crystal & symmetry & case & theory & mean transverse normal strain [%] \\
\hline
Sc$_3$Te$_2$Se & P$\bar{3}$m1, trigonal & uniaxially strained by -4.5% along [0001] & DFT-r2SCAN & 1.654 \\
Sn$_3$Ge$_4$C & P3m1, trigonal & uniaxially strained by -1% along [0001] & DFT-r2SCAN & 0.185 \\
minium (red lead) & - & uniaxially strained by -1.2% along [110] & DFT-r2SCAN & 0.249 \\
CrMo$_2$W$_2$N$_5$ & P3m1, trigonal & uniaxially strained by -0.75% along [0001] & DFT-r2SCAN & 0.206 \\